Simulation summary

Q: What does r2SCAN give for ZnThAsN (#59)?
A: The magnetic moment is 0.00 μB/formula unit.

Q: What does PBE give for CsRuAs (P4/nmm)?
A: The magnetic moment is 0.00 μB/formula unit.

Task: estimate the r2SCAN result for Nb₂Hf₂C₃ (#12).
Answer: magnetic moment 0.00 μB/formula unit

Task: estimate the PBEsol+D3 result for H12CuSnN2O6 (P-1) (remark: other calculations of this phase find no net moment).
Answer: magnetic moment 1.00 μB/formula unit

Task: estimate the rev-vdW-DF2 result for RuNi₂Co₃ (#164) (remark: another spin order may be lower).
Answer: magnetic moment 5.67 μB/formula unit

Task: estimate the HSE06 result for CrVO4-type FePO₄.
Answer: magnetic moment 0.00 μB/formula unit

Q: What does r2SCAN+U give for UO₂Br₂ (#62)?
A: The magnetic moment is 0.00 μB/formula unit.

Task: estimate the r2SCAN result for AlMo₂Ge₃ (#1).
Answer: magnetic moment 0.00 μB/formula unit

Q: What does r2SCAN give for Co₃Zr₃Sb₃H₂ (#189)?
A: The magnetic moment is 2.03 μB/formula unit.

Task: estimate the r2SCAN+rVV10 result for Sc₂Na₂Sb₂O (#139).
Answer: magnetic moment 0.00 μB/formula unit

Q: What does r2SCAN give for Ni₄PdFe (#216) (remark: doubtful; another spin order may be lower)?
A: The magnetic moment is 6.02 μB/formula unit.

Task: estimate the AM05 result for Ba2ScFeO6 (Fm-3m) (remark: not the ground state).
Answer: magnetic moment 3.0 μB/formula unit

Q: What does r2SCAN+rVV10 give for Au₄Tl₃Te₃ (#2)?
A: The magnetic moment is 0.00 μB/formula unit.

Q: What does r2SCAN+rVV10 give for NdSr₃Ge₄O₁₂ (#123) (remark: 4f moments left out)?
A: The magnetic moment is 0.00 μB/formula unit.

Q: What does r2SCAN give for Rb2InGaH4 (C2/m)?
A: The magnetic moment is 0.00 μB/formula unit.

Task: estimate the r2SCAN result for VAlCaO₅ (#152).
Answer: magnetic moment 0.01 μB/formula unit

Task: estimate the r2SCAN result for Ba2NiRuTe6 (P21/c).
Answer: magnetic moment 0.00 μB/formula unit

Q: What does r2SCAN+rVV10 give for HgAgCl₃ (#161)?
A: The magnetic moment is 0.00 μB/formula unit.

Q: What does r2SCAN give for FeCo (#221)?
A: The magnetic moment is 4.84 μB/formula unit.

Q: What does r2SCAN give for Nb₅BaO₁₃ (#57)?
A: The magnetic moment is 0.99 μB/formula unit.

Q: What does r2SCAN give for Ni₅O₆ (#166)?
A: The magnetic moment is 0.00 μB/formula unit.

Q: What does r2SCAN give for InAg₅La (#62)?
A: The magnetic moment is 0.00 μB/formula unit.

Q: What does r2SCAN give for Be₄PdLi (#216)?
A: The magnetic moment is 0.00 μB/formula unit.

Task: estimate the r2SCAN+rVV10 result for Sn₃NiY₃ (#44).
Answer: magnetic moment 0.00 μB/formula unit

Q: What does PBEsol give for V₂YLaO₆ (#123) (remark: another spin order may be lower)?
A: The magnetic moment is 2.37 μB/formula unit.

Q: What does r2SCAN give for Fe2Cr3O12 (P21/c) (remark: not the ground state)?
A: The magnetic moment is 10.00 μB/formula unit.

Task: estimate the PBEsol result for Cr₁₆SiB₁₅ (#38).
Answer: magnetic moment 0.00 μB/formula unit

Task: estimate the r2SCAN+rVV10 result for As₃SeCl (#157).
Answer: magnetic moment 0.00 μB/formula unit